Calculations on the (100) face of Ag₂BeSnTe₄ in I4̄2m (12.1 Å slab) with PET-MAD-S 1.6 (machine-learned potential) yield a surface energy of 0.53 J/m2.